DFT results

- rhombohedral TaSeS (space group R3m): r²SCAN+rVV10 log moment slope with log volume 0.83, hydrostatic bulk modulus 37.9 GPa
- tetragonal Ca<sub>2</sub>CoCuN (space group P4/mmm): r²SCAN log moment slope with log volume 1.46, hydrostatic bulk modulus 72.2 GPa
- MgFeNi₂C (space group P4/mmm): r²SCAN log moment slope with log volume 1.54
- tetragonal Mn<sub>2</sub>FeNi<sub>9</sub> (space group P4/mmm): r²SCAN log moment slope with log volume 0.53, hydrostatic bulk modulus 196 GPa